Crystal & Space group & Case & Method & Result & experiment \\
\hline
ordered Hf$_{0.5}$Ti$_{0.5}$Ge$_{2}$ & No. 38 & (001) biaxial strain, ε = +2.4% & PET-OMat-S (machine-learned potential) & energy relative to the unstrained structure 11.67 meV per atom; average in-plane stress (tensile positive) 4.387 GPa & - \\
SnK$_{2}$Se$_{3}$ & No. 2 & - & r²SCAN+rVV10 & average phonon frequency of the K atoms 101 cm-1; average phonon frequency of the Sn atoms 146 cm-1; average phonon frequency of the Se atoms 118 cm-1 & - \\
Al$_{5}$Au$_{6}$Mg & No. 65 & - & DFT-r2SCAN & R(450 nm) 84 %; R(550 nm) 82 %; R(633 nm) 83 %; R(650 nm) 82 % & - \\
rock-salt LiBr & Fm-3m & - & DFT-r2SCAN & frequency ω of the strongest infrared-active mode 158 cm-1; intensity of the strongest infrared line 683 km/mol; IR intensity summed over all modes 683 km/mol; highest polar LO phonon frequency 335 cm-1 & zone-centre LO phonon 325 cm⁻¹ (NaCl type, infrared reflectivity oscillator fit) \\
Al$_{15}$Au$_{3}$Cu$_{2}$La$_{5}$ & No. 107 & - & DFT-r2SCAN & width of the hyperbolic region 0.00 eV; average interband ε₂ between 800 and 2500 nm 37 & - \\
BaZnTe2O7 & Ama2 & -1% biaxial strain in the (001) plane & DFT-HSE06 & lowest Γ-point phonon frequency excluding acoustic modes (imaginary reported as negative) 58.68 cm-1 & - \\
WV$_{4}$S$_{8}$ & No. 194 & - & DFT-r2SCAN & plasma energy 0.45 eV; RMS Fermi velocity 1.44 ×10⁵ m/s; product of electrical resistivity ρ and carrier mean free path λ 422 ×10⁻¹⁶ Ω m²; plasma frequency along the direction where it is lowest 0.42 eV; largest principal value of ω$_{p}$ 0.46 eV; figure of merit ρλ along the optimal transport axis 410 ×10⁻¹⁶ Ω m² & - \\
LaCa$_{2}$NaS$_{4}$ & No. 10 & - & DFT-HSE06 & calculated bandgap 2.5 eV & - \\